Simulation summary

We ran r²SCAN+U+rVV10 shifted to the HSE06 gap on Br4 K1 Mn1 Rb1 (P2_1/m, monoclinic) and found that its photon energy hν at the 1 per micron onset of direct absorption is 5.07 eV, its calculated optical absorption onset relative to Eg is 0.21 eV, its photon energy hν at the 10 per micron onset of direct absorption is 5.89 eV, its α at 589 nm (direct transitions only) is 0.00 per μm and its ideal solar cell efficiency for a 0.5 μm thick absorber with direct absorption only is 0.0 %. When C16H18 (C2/c, monoclinic) is calculated with r²SCAN+rVV10 shifted to the HSE06 gap, the photon energy hν at the 1 per micron onset of direct absorption is 4.93 eV, the calculated optical absorption onset relative to Eg is 0.15 eV, the photon energy hν at the 10 per micron onset of direct absorption is 4.97 eV, the α at 589 nm (direct transitions only) is 0.00 per μm and the ideal solar cell efficiency for a 0.5 μm thick absorber with direct absorption only is 0.0 %. We ran r²SCAN+rVV10 shifted to the HSE06 gap on C6H10S2 (P2_1/c, monoclinic) and found that its photon energy hν at the 1 per micron onset of direct absorption is 4.53 eV, its calculated optical absorption onset relative to Eg is 0.01 eV, its photon energy hν at the 10 per micron onset of direct absorption is 4.72 eV, its α at 589 nm (direct transitions only) is 0.00 per μm and its ideal solar cell efficiency for a 0.5 μm thick absorber with direct absorption only is 0.0 %. When Np1 O6 Sb1 Tl1 (Imma, orthorhombic) is calculated with r²SCAN shifted to the HSE06 gap, the photon energy hν at the 1 per micron onset of direct absorption is 3.84 eV, the calculated optical absorption onset relative to Eg is 0.89 eV, the photon energy hν at the 10 per micron onset of direct absorption is 3.99 eV, the α at 589 nm (direct transitions only) is 0.00 per μm and the ideal solar cell efficiency for a 0.5 μm thick absorber with direct absorption only is 0.3 %. We ran r²SCAN shifted to the HSE06 gap on Pb3Zn3V2TeO14 (P321) and found that its photon energy hν at the 1 per micron onset of direct absorption is 4.78 eV, its calculated optical absorption onset relative to Eg is 0.47 eV, its photon energy hν at the 10 per micron onset of direct absorption is 4.85 eV, its α at 589 nm (direct transitions only) is 0.00 per μm and its ideal solar cell efficiency for a 0.5 μm thick absorber with direct absorption only is 0.0 %. We ran r²SCAN+rVV10 shifted to the HSE06 gap on Ba1 Br4 Pb1 (P4/mmm, tetragonal) and found that its photon energy hν at the 1 per micron onset of direct absorption is 3.78 eV, its calculated optical absorption onset relative to Eg is 0.26 eV, its photon energy hν at the 10 per micron onset of direct absorption is 4.77 eV, its α at 589 nm (direct transitions only) is 0.00 per μm and its ideal solar cell efficiency for a 0.5 μm thick absorber with direct absorption only is 0.3 %. When ScAsO4·H2O (P-1, triclinic) is calculated with r²SCAN shifted to the HSE06 gap, the photon energy hν at the 1 per micron onset of direct absorption is 6.72 eV, the calculated optical absorption onset relative to Eg is 0.21 eV, the photon energy hν at the 10 per micron onset of direct absorption is 6.99 eV, the α at 589 nm (direct transitions only) is 0.00 per μm and the ideal solar cell efficiency for a 0.5 μm thick absorber with direct absorption only is 0.0 %. We ran r²SCAN+rVV10 shifted to the HSE06 gap on Ag1 Be1 Br4 K1 (P2_1/m, monoclinic) and found that its photon energy hν at the 1 per micron onset of direct absorption is 4.84 eV, its calculated optical absorption onset relative to Eg is 0.42 eV, its photon energy hν at the 10 per micron onset of direct absorption is 5.55 eV, its α at 589 nm (direct transitions only) is 0.00 per μm and its ideal solar cell efficiency for a 0.5 μm thick absorber with direct absorption only is 0.0 %. When AuCm3O6 (P-1, triclinic) is calculated with r²SCAN shifted to the HSE06 gap, the photon energy hν at the 1 per micron onset of direct absorption is 2.86 eV, the calculated optical absorption onset relative to Eg is 0.26 eV, the photon energy hν at the 10 per micron onset of direct absorption is 3.34 eV, the α at 589 nm (direct transitions only) is 0.00 per μm and the ideal solar cell efficiency for a 0.5 μm thick absorber with direct absorption only is 5.4 %. When KBi(SO4)2 (R32) is calculated with r²SCAN shifted to the HSE06 gap with spin–orbit coupling, the photon energy hν at the 1 per micron onset of direct absorption is 4.67 eV, the calculated optical absorption onset relative to Eg is 0.06 eV, the photon energy hν at the 10 per micron onset of direct absorption is 4.67 eV, the α at 589 nm (direct transitions only) is 0.00 per μm and the ideal solar cell efficiency for a 0.5 μm thick absorber with direct absorption only is 0.0 %. When rubidium bisulfide (RbSH) (R3m, rhombohedral) is calculated with r²SCAN+rVV10 shifted to the HSE06 gap, the photon energy hν at the 1 per micron onset of direct absorption is 4.32 eV, the calculated optical absorption onset relative to Eg is 0.02 eV, the photon energy hν at the 10 per micron onset of direct absorption is 5.18 eV, the α at 589 nm (direct transitions only) is 0.00 per μm and the ideal solar cell efficiency for a 0.5 μm thick absorber with direct absorption only is 0.0 %. When Rb3ZrF7 (Cm) is calculated with r²SCAN shifted to the HSE06 gap, the photon energy hν at the 1 per micron onset of direct absorption is 8.53 eV, the calculated optical absorption onset relative to Eg is 0.40 eV, the photon energy hν at the 10 per micron onset of direct absorption is 8.99 eV, the α at 589 nm (direct transitions only) is 0.00 per μm and the ideal solar cell efficiency for a 0.5 μm thick absorber with direct absorption only is 0.0 %. We ran r²SCAN+rVV10 shifted to the HSE06 gap on CuC4N10H10Br2 (P-1) and found that its photon energy hν at the 1 per micron onset of direct absorption is 3.21 eV, its calculated optical absorption onset relative to Eg is 0.19 eV, its photon energy hν at the 10 per micron onset of direct absorption is 4.42 eV, its α at 589 nm (direct transitions only) is 0.00 per μm and its ideal solar cell efficiency for a 0.5 μm thick absorber with direct absorption only is 1.4 %. When C10H14F3NO3S (P2_1, monoclinic) is calculated with r²SCAN+rVV10 shifted to the HSE06 gap, the photon energy hν at the 1 per micron onset of direct absorption is 4.10 eV, the calculated optical absorption onset relative to Eg is 0.06 eV, the photon energy hν at the 10 per micron onset of direct absorption is 5.38 eV, the α at 589 nm (direct transitions only) is 0.00 per μm and the ideal solar cell efficiency for a 0.5 μm thick absorber with direct absorption only is 0.0 %. When Sr3Ga4O9 (P-1) is calculated with r²SCAN shifted to the HSE06 gap, the photon energy hν at the 1 per micron onset of direct absorption is 4.82 eV, the calculated optical absorption onset relative to Eg is 0.18 eV, the photon energy hν at the 10 per micron onset of direct absorption is 5.53 eV, the α at 589 nm (direct transitions only) is 0.00 per μm and the ideal solar cell efficiency for a 0.5 μm thick absorber with direct absorption only is 0.0 %. When C10H16N6NiO6 (P2_1/c, monoclinic) is calculated with r²SCAN+rVV10 shifted to the HSE06 gap, the photon energy hν at the 1 per micron onset of direct absorption is 4.09 eV, the calculated optical absorption onset relative to Eg is 1.05 eV, the photon energy hν at the 10 per micron onset of direct absorption is 4.41 eV, the α at 589 nm (direct transitions only) is 0.00 per μm and the ideal solar cell efficiency for a 0.5 μm thick absorber with direct absorption only is 0.3 %.